DFT results

K2ThCl4IBr in Cm by MS0 => unit cell volume (18 atoms) 653.0 Å³
VW2 in Fmmm by PET-OMAD-S (machine-learned potential) => unit cell volume (12 atoms) 178.3 Å³
C4H8Cl4NOP in P21/c by r²SCAN+rVV10 => unit cell volume 924.9 Å³, number of formula units Z 4
Li₂ScGaS₄ in #82 by AM05 => unit cell volume 347.1 Å³, number of formula units Z 2
Co₂CuAl₂ in #156 by MACE-MPA-0 (machine-learned potential) => unit cell volume (5 atoms) 66.80 Å³
lanthanum orthoferrite (LaFeO₃) by rev-vdW-DF2 => unit cell volume 228.8 Å³, number of atoms in the cell 20
Cu₂ScN₂I in #119 by BLYP => unit cell volume 186.9 Å³, number of formula units Z 2
TiAl in R-3m by PET-OMat-S (machine-learned potential) => unit cell volume (hexagonal axes) 99.90 Å³, number of atoms in the cell 6